Computed values

A Fe$_{\mathrm{Cu}}$ center (site 1 of 3) in Ca$_{3}$Cu$_{4}$ (#148) (substitution level 1/16) was studied in DFT (PBEsol), where its ΔE$_{sub}$ equals 1.48 eV.
Within DFT (PBEsol), a Hf$_{\mathrm{Mo}}$ center in V$_{2}$MoCr (#225) (substitution level 1/8) is found to have a ΔE$_{sub}$ of 1.23 eV.
Within PET-OMat-S (machine-learned potential), a Sn$_{\mathrm{Bi}}$ center in Rb$_{2}$KAu$_{3}$Bi$_{2}$ (#166) (substitution level 1/8) is found to have a ΔE$_{sub}$ of 0.19 eV.
Within HSE06 hybrid DFT, Cl substituting for P in HfZrAsP (P63mc) (1 in 8) is found to have a ΔE$_{sub}$ of 2.53 eV.